Computed values

RbIn₃S₅ [P2/m, no. 10]
functional: r²SCAN+rVV10
bulk modulus: 44 GPa

CuGe₁₂Si₁₆P₃ [P1, no. 1]
functional: DFT-HSE06
computed band gap: 0.59 eV

yttrium(III) selenide (Y₂Se₃) [R3̄c, no. 167]
functional: MS0
remark: doubtful: it includes the strain energy of another functional's geometry
energy of formation: -2.05 eV per atom

YSc₂Ga₉ [P4/mmm, no. 123]
functional: DFT-r2SCAN
unscreened plasma energy of free electrons: 6.41 eV
lowest plasmon: 14.46 eV
plasmonic quality −ε1/ε2 at 633 nm: 0.28
sunlight absorbed by an opaque piece: 30 %
daylight through a 10 nm film: 11 %
width of hyperbolic range: 0.00 eV

Ba₅O(PO₄)₃ [P6₃/m, no. 176]
functional: DFT-r2SCAN
net moment: 0.00 μB per atom

FeRh2Pt [P4/mmm]
functional: DFT-r2SCAN
electrons per atom (filled shells, Fe 3d): 6.4
band centre from the Fermi level (filled shells, Fe 3d): -3.71 eV
electrons per atom (filled shells, Rh 4d): 8.3
band centre from the Fermi level (filled shells, Rh 4d): -2.73 eV
electrons per atom (filled shells, Pt 5d): 8.9
band centre from the Fermi level (filled shells, Pt 5d): -3.87 eV

KMnAsCl6 [P312]
functional: r²SCAN+U+rVV10
energy above hull: 57 meV/atom
density: 2.57 g/cm³

Ag₆MgF₈ [R3̄, no. 148]
functional: r²SCAN shifted to the HSE06 gap
computed onset above band gap: 0.37 eV
onset of direct absorption at 10 per μm: 4.27 eV
direct absorption at 589 nm: 0.00 per μm
efficiency of an ideal solar cell 0.5 μm thick by direct absorption: 7.5 %

SrGeN [P4/nmm, no. 129]
functional: DFT-r2SCAN
remark: without scattering by electrons; metallic, and in good metals electrons carry most of the heat; the lattice part leaves out scattering by electrons, so may be too high
lattice thermal conductivity along a at 300 K by the Boltzmann equation in r2SCAN: 3.90 W/(m K)
lattice thermal conductivity along b at 300 K by the Boltzmann equation in r2SCAN: 3.90 W/(m K)
lattice thermal conductivity along c at 300 K by the Boltzmann equation in r2SCAN: 4.33 W/(m K)
mean lattice thermal conductivity with one isotope of each element at 300 K by the Boltzmann equation in r2SCAN: 4.12 W/(m K)
lattice thermal conductivity in its best direction at 300 K by the Boltzmann equation in r2SCAN: 4.33 W/(m K)

Zr₈Co₃Cu [C222, no. 21]
functional: DFT-r2SCAN
log moment slope with log volume: 10.1
hydrostatic bulk modulus: 94.5 GPa

Rh₂TaIn [P4/mmm, no. 123]
functional: DFT-r2SCAN
mean Bader charge (Rh): -0.91 e
mean Bader charge (Ta): 1.27 e
mean Bader charge (In): 0.55 e

amorphous Hf55Ta34Y11 oxide
functional: r²SCAN+rVV10
remark: a learned potential made the glass; this method failed its lab check; its conductivities tend to be low
Allen-Feldman thermal conductivity at 300 K: 0.811 W/(m K)
thermal diffusivity at 300 K: 0.328 mm²/s